Crystal & Space group & Theory & Result \\
\hline
LaNi2GeP & I4mm & DFT-PBEsol & electron-phonon resistivity at 300 K along the direction of highest conductivity 14.38 μΩ cm; ratio of the largest to the smallest principal resistivity 2.18; resistivity due to phonon scattering at 77 K, calculated with Ziman's formula 3.74 μΩ cm; temperature coefficient of the phonon-limited resistivity at 300 K 0.36 % per K; Drude scattering time τ at 300 K 11.1 fs; DFT-PBEsol intraband plasma frequency 4.43 eV \\
CaCuN & P4/mmm & DFT-PBEsol & electron-phonon resistivity at 300 K along the direction of highest conductivity 27.22 μΩ cm; ratio of the largest to the smallest principal resistivity 5.69; resistivity due to phonon scattering at 77 K, calculated with Ziman's formula 7.42 μΩ cm; temperature coefficient of the phonon-limited resistivity at 300 K 0.40 % per K; Drude scattering time τ at 300 K 14.4 fs; DFT-PBEsol intraband plasma frequency 2.37 eV \\
CrB-type VB & Cmcm & DFT-PBEsol & electron-phonon resistivity at 300 K along the direction of highest conductivity 7.99 μΩ cm; ratio of the largest to the smallest principal resistivity 1.52; resistivity due to phonon scattering at 77 K, calculated with Ziman's formula 0.32 μΩ cm; temperature coefficient of the phonon-limited resistivity at 300 K 0.50 % per K; Drude scattering time τ at 300 K 30.6 fs; DFT-PBEsol intraband plasma frequency 4.20 eV \\
SrNiSi3 & I4mm & DFT-PBEsol & electron-phonon resistivity at 300 K along the direction of highest conductivity 14.91 μΩ cm; ratio of the largest to the smallest principal resistivity 1.97; resistivity due to phonon scattering at 77 K, calculated with Ziman's formula 1.83 μΩ cm; temperature coefficient of the phonon-limited resistivity at 300 K 0.40 % per K; Drude scattering time τ at 300 K 11.6 fs; DFT-PBEsol intraband plasma frequency 4.86 eV \\
PbNbSe$_2$ & No. 187 & DFT-PBEsol & electron-phonon resistivity at 300 K along the direction of highest conductivity 27.08 μΩ cm; ratio of the largest to the smallest principal resistivity 3.61; resistivity due to phonon scattering at 77 K, calculated with Ziman's formula 6.83 μΩ cm; temperature coefficient of the phonon-limited resistivity at 300 K 0.354 % per K; Drude scattering time τ at 300 K 8.1 fs; DFT-PBEsol intraband plasma frequency 4.13 eV \\
YCoC2 & Amm2 & DFT-PBEsol & electron-phonon resistivity at 300 K along the direction of highest conductivity 40.65 μΩ cm; ratio of the largest to the smallest principal resistivity 1.49; resistivity of a square wire of width 8 nm at 300 K 62.4 μΩ cm \\
HfH & No. 131 & DFT-r2SCAN & electron-phonon resistivity at 300 K along the direction of highest conductivity 12.80 μΩ cm \\
ZrSiSe & No. 129 & DFT-PBEsol & electron-phonon resistivity at 300 K along the direction of highest conductivity 15.18 μΩ cm; ratio of the largest to the smallest principal resistivity 3.48; resistivity of a square wire of width 8 nm at 300 K 66.4 μΩ cm \\
SrTaN$_2$ & No. 194 & DFT-PBEsol & electron-phonon resistivity at 300 K along the direction of highest conductivity 35.05 μΩ cm; ratio of the largest to the smallest principal resistivity 1.40; resistivity due to phonon scattering at 77 K, calculated with Ziman's formula 5.12 μΩ cm; temperature coefficient of the phonon-limited resistivity at 300 K 0.42 % per K; Drude scattering time τ at 300 K 4.9 fs; DFT-PBEsol intraband plasma frequency 5.09 eV \\
Pd$_5$PbSi & No. 123 & DFT-PBEsol & electron-phonon resistivity at 300 K along the direction of highest conductivity 11.07 μΩ cm; ratio of the largest to the smallest principal resistivity 1.36; resistivity due to phonon scattering at 77 K, calculated with Ziman's formula 2.57 μΩ cm; temperature coefficient of the phonon-limited resistivity at 300 K 0.35 % per K; Drude scattering time τ at 300 K 36.7 fs; DFT-PBEsol intraband plasma frequency 3.15 eV \\
Hf$_2$InC MAX phase & No. 194 & DFT-PBEsol & electron-phonon resistivity at 300 K along the direction of highest conductivity 8.99 μΩ cm; ratio of the largest to the smallest principal resistivity 4.93; resistivity of a square wire of width 8 nm at 300 K 18.7 μΩ cm \\
SrIrSi$_3$ & No. 107 & DFT-PBEsol & electron-phonon resistivity at 300 K along the direction of highest conductivity 21.23 μΩ cm; ratio of the largest to the smallest principal resistivity 1.30; resistivity due to phonon scattering at 77 K, calculated with Ziman's formula 3.06 μΩ cm; temperature coefficient of the phonon-limited resistivity at 300 K 0.39 % per K; Drude scattering time τ at 300 K 10.3 fs; DFT-PBEsol intraband plasma frequency 4.34 eV \\